Computed values

Ba9TiTa8O27 [P4/mmm] (plane: (0 0 1), along: 1 0 0) was studied in r2SCAN, where its (001)[100] ideal shear strength equals 24.2 GPa and its shear strain γ at the maximum of the stress–strain curve equals 25 %.